First-principles data

Task: estimate the PET-MAD-S 1.6 (machine-learned potential) result for monoclinic Mg3La2 in No. 12 (remark: doubtful: the cells may differ in a second way, such as a distortion that only some of them made, so their differences needn't come from the stated change).
Answer: conventional cell volume (Z = 2) 283.9 Å³